Computed values

At the PBEsol+DMFT level, the (101) surface of Mg3RhAg2 (P4/mmm) (9.1 Å film) shows a Sommerfeld constant of 5.724 mJ/(mol K²).

At the PBEsol+DMFT level, VZrCN (R3m) shows a Sommerfeld constant of 5.592 mJ/(mol K²).

At the PBEsol+DMFT level, VSn4S10 (P-3m1) shows a Sommerfeld constant of 59.41 mJ/(mol K²).

At the PBEsol+DMFT level, hexagonal AuNiO₂ (P6₃/mmc) (constrained to the AuRhO₂ lattice) shows a Sommerfeld constant of 25.912 mJ/(mol K²).

At the PBEsol+DMFT level, monoclinic Sn₂NbTe₆ (C2/m) shows a Sommerfeld constant of 12.186 mJ/(mol K²).

According to PBEsol+DMFT, CoPt4Cu3 (P3m1) has a Sommerfeld constant of 80.16 mJ/(mol K²).

At the PBEsol+DMFT level, trigonal TiTaS₂Te₂ (P3m1) shows a Sommerfeld constant of 10.218 mJ/(mol K²).

According to PBEsol+DMFT, tetragonal TiW₅Cu₂ (P4̄m2) has a Sommerfeld constant of 23.240 mJ/(mol K²).

At the PBEsol+DMFT level, orthorhombic TiTa₂C₂ (Immm) shows a Sommerfeld constant of 5.350 mJ/(mol K²).

According to PBEsol+DMFT, tetragonal HfTiMoPd (P4mm) ((001)-plane biaxial strain: +1.2%) has a Sommerfeld constant of 7.172 mJ/(mol K²).

According to PBEsol+DMFT, rhombohedral CaNbO₃ (R3c) has a Sommerfeld constant of 6.040 mJ/(mol K²).

At the PBEsol+DMFT level, FeZrPb (Ima2) shows a Sommerfeld constant of 6.633 mJ/(mol K²).